Computed values

RbTlMnCl4 (space group No. 11) by r2SCAN+U+rVV10 → Vzz at the Rb nucleus -4.02 ×10²¹ V/m², EFG asymmetry parameter η at the Rb site 0.16, size of the Rb NMR quadrupolar coupling CQ 13.0 MHz, highest Rb NQR frequency 6.51 MHz, Vzz at the Tl nucleus -3.71 ×10²¹ V/m², EFG asymmetry parameter η at the Tl site 0.52
P4/mmm FeNi(001) on Amm2 KNbO3(100) by r2SCAN+rVV10 (remark: this method failed a lab check: work of separation) → W_sep 0.736 J/m^2